formula & space group & case & method & remark & result & experimental value \\
\hline
BaYB12 & Fm-3m & - & r2SCAN & - & distance between nearest boron atoms 1.68 Å; NN Ba–B separation 3.07 Å; NN Y–B separation 3.07 Å & - \\
SrLa3Mn3CrO12 & R3 & - & r2SCAN+U & - & √⟨u²⟩ per Cartesian component for Sr at 0 K 0.040 Å; √⟨u²⟩ per Cartesian component for La at 0 K 0.034 Å; √⟨u²⟩ per Cartesian component for Mn at 0 K 0.035 Å; √⟨u²⟩ per Cartesian component for Cr at 0 K 0.035 Å; √⟨u²⟩ per Cartesian component for O at 0 K 0.059 Å & - \\
SrSn3S4 & Pm & - & r2SCAN+rVV10 & - & electron DOS mass m_de 0.53 mₑ; electron effective density of states (Nc) at room temperature 9.8e+18 per cm³; spacing of the two lowest CBs 0.27 eV; hole effective mass 0.33 mₑ; m_dh* 0.69 mₑ; VB effective density of states at room temperature 1.4e+19 per cm³ & - \\
C20S2F14 & C2/m & - & r2SCAN+rVV10 & - & distance to the convex hull 222 meV atom⁻¹; crystal binding energy relative to isolated atoms 5.57 eV atom⁻¹; volumetric mass density 2.25 g/cc & - \\
ZnMnInS4 & Imma & at 600 K & r2SCAN & metallic, and in good metals electrons carry most of the heat; the lattice part leaves out scattering by electrons, so may be too high & phonon thermal conductivity along the a axis 2.5 W/mK; κ_L,b 2.4 W/mK; κ_L along c 2.3 W/mK & - \\
SrAuScTe3 & P2_1/m & electron carriers & r2SCAN + SOC & The undoped crystal's own electrons and holes change the coefficient by 10 μV/K or more up to 10¹⁸ per cm³ at 300 K, up to 10¹⁹ at 600 K and up to 10¹⁹ at 900 K, and the second set's often at heavier doping and lower temperature too. Those values, of which some even have their sign reversed, hang on the gap, and on giving electrons and holes the same relaxation time. r2SCAN usually makes a gap too narrow. HSE06 gives these bands a gap of 0.57 eV & Seebeck coefficient S at T = 900 K and doping concentration 1e+19 cm⁻³ -88 μV/K; Seebeck coefficient S at T = 900 K and doping concentration 1e+20 cm⁻³ -177 μV/K; Seebeck coefficient S at T = 900 K and doping concentration 1e+21 cm⁻³ -56 μV/K & - \\
RuAl2 & I4/mmm & electron carriers & HSE06 + SOC & - & maximum S²σ/τ at room temperature 35 ×10¹⁰ W/(m K² s); maximum S²σ/τ at 600 K 90 ×10¹⁰ W/(m K² s); maximum S²σ/τ at 900 K 130 ×10¹⁰ W/(m K² s) & - \\
Ba6TeS4 & Cmcm & - & r2SCAN+rVV10 & - & elastic constant C11 66.5 GPa; elastic constant C12 29.4 GPa; elastic constant C13 22.1 GPa; elastic constant C22 52.6 GPa; elastic constant C23 26.4 GPa; elastic constant C33 55.9 GPa & - \\
LaZnAl & C2/m & (100) surface, 7.6 Å film & HSE06 & doubtful: it includes the strain energy of another functional's geometry & E_surf 1.3 J/m^2 & - \\
HgCdTe2 & P3m1 & electron carriers & HSE06 + SOC & - & Seebeck coefficient S at T = 600 K and doping concentration 1e+18 cm⁻³ -199 μV/K; Seebeck coefficient S at T = 600 K and doping concentration 1e+19 cm⁻³ -79 μV/K & - \\
Cs2TlAlH6 & Fm-3m & - & r2SCAN & - & distance to the convex hull 63 meV atom⁻¹; crystal binding energy relative to isolated atoms 2.31 eV atom⁻¹; volumetric mass density 4.85 g/cc; DFT+SOC formation energy -0.190 eV atom⁻¹ & - \\
AgCuOS & P2_1/m & - & r2SCAN & - & elastic constant C11 193 GPa; elastic constant C12 82.3 GPa; elastic constant C13 55.6 GPa; elastic constant C22 123 GPa; elastic constant C23 44.2 GPa; elastic constant C33 90.3 GPa & - \\
Ag2MnHCl6 & Pnnm & - & r2SCAN+U & - & NN H–Cl separation 1.57 Å; NN Mn–Cl separation 2.32 Å; NN Ag–Cl separation 2.65 Å & - \\
FeCu & Cmme & - & r2SCAN & - & plasma frequency 4.85 eV; square root of the mean-square Fermi velocity 4.75 ×10⁵ m/s; resistivity–mean free path product (ρλ) 10.8 ×10⁻¹⁶ Ω m²; plasma frequency along the direction where it is lowest 2.86 eV; maximum plasma frequency 5.82 eV; product of bulk resistivity and mean free path (ρ_0λ) along the optimal axis 7.55 ×10⁻¹⁶ Ω m² & - \\
C28H22N4O2 & P-1 & - & HSE06 & - & theoretical band gap 3.5 eV & - \\
Rb2U3TcO12 & R-3m & - & r2SCAN shifted to the HSE06 gap & - & n_∞ 2.08; optical permittivity ε_opt 4.34; RI at 589 nm 2.19; long-wavelength Δn 0.089; 589 nm birefringence 0.114; direct-transition absorption onset at α = 1 × 10⁴ cm⁻¹ 2.70 eV & - \\
rock-salt sodium bromide & Fm-3m & - & PBE0 & - & TO phonon wavenumber at the Brillouin zone centre 128 cm-1 & zone-centre TO phonon 134 cm⁻¹ (infrared reflectivity oscillator fit) \\
CaRh2GaGe & I4mm & (100)-oriented surface, 6.2 Å film & PBEsol & - & work function Φ 4.1 eV & - \\
film of ZrN on SiGe (001) & - & - & r2SCAN & - & areal energy density of the interface 1.59 J/m^2 & - \\
Zr5Ge2 & C2/c & - & r2SCAN & - & abs. cross section per particle volume (small sphere in water, 400–700 nm) 15 μm²/μm³; abs. cross section per particle volume (small sphere in water, 700–1350 nm) 5.3 μm²/μm³ & - \\
Cs2RbMnF6 & I4/m & - & r2SCAN+U & - & width of the fully spin-polarized energy window below the VBM 2.25 eV; energy separation between the spin-up and spin-down conduction band minima 2.04 eV & - \\
ZnO & F-43m & - & r2SCAN & signs depend on the cell's orientation & piezoelectric strain constant d14 12.8 pC/N & - \\
Zn2BeO3 & Imm2 & at 300 K & r2SCAN & - & lattice heat conductivity 23 W/mK; lattice thermal conductivity κ_l in the absence of isotopic disorder 25 W/mK; lattice thermal conductivity at a crystallite size of 100 nm 13 W/mK; thermal diffusivity of the lattice 7.6 mm²/s; heat capacity at constant volume (C_v) 3.00 MJ/(m³ K); heat-capacity-weighted anharmonic phonon linewidth as a percentage of frequency 1.0 & - \\
orthorhombic lanthanum scandate & - & - & r2SCAN for the defects, against the other code's G0W0 band edges & - & n-type dopability limit E_C − E_F (E_C from one-shot GW) 1.14 eV & - \\
TlPt2Se3 & P-3m1 & - & r2SCAN & - & √⟨u_c²⟩ of Tl at 298 K 0.130 Å; root-mean-square displacement of thallium perpendicular to the c axis at 298 K 0.142 Å; √⟨u_c²⟩ of Pt at 298 K 0.132 Å; root-mean-square displacement of platinum perpendicular to the c axis at 298 K 0.084 Å; √⟨u_c²⟩ of Se at 298 K 0.129 Å; root-mean-square displacement of selenium perpendicular to the c axis at 298 K 0.095 Å & - \\
LaRh2In & P63/mmc & - & r2SCAN & - & plasma frequency 3.44 eV; square root of the mean-square Fermi velocity 4.14 ×10⁵ m/s; resistivity–mean free path product (ρλ) 18.3 ×10⁻¹⁶ Ω m²; plasma frequency along the direction where it is lowest 3.14 eV; maximum plasma frequency 3.58 eV; product of bulk resistivity and mean free path (ρ_0λ) along the optimal axis 17.8 ×10⁻¹⁶ Ω m² & - \\
PbPa2O7 & R-3m & - & r2SCAN & - & electron DOS mass m_de 2.2 mₑ; electron effective density of states (Nc) at room temperature 8.3e+19 per cm³; spacing of the two lowest CBs 2.53 eV; hole effective mass 4.3 mₑ; m_dh* 18 mₑ; VB effective density of states at room temperature 1.9e+21 per cm³ & - \\
Hf2NbC3 & P-3m1 & Ta substituting for Hf, 1 in 8 & vdW-DF-cx & - & DOS within ~0.4 eV of E_F 0.258 states/eV per atom & - \\
olivine-type Mg2SiS4 & Pnma & - & GW (G₀W₀@r2SCAN) & - & theoretical E_g (direct) 4.94 eV; VBM quasiparticle weight Z 0.79; spectral weight of the quasiparticle peak at the CBM 0.82 & - \\
HfZrSnS6 & R3 & - & rVV10 & doubtful: the gap is so narrow that the bands may be inverted & effective mass of electrons 0.61 mₑ & - \\
Sr6Pt2Au & P-31m & -1.2% biaxial strain in the (0001) plane & PET-MAD-S 1.6 (machine-learned potential) & - & cell volume per atom 39 Å³/atom & - \\
Ba3SiO5 (tribarium silicate) & P-43m & - & HSE06 & - & optical permittivity ε_opt 3.17; n 1.78; birefringence δ 0.000; normal-incidence reflectivity from ε_∞ 0.079; electronic polarizability α_e 16.5 Å³ per formula unit & - \\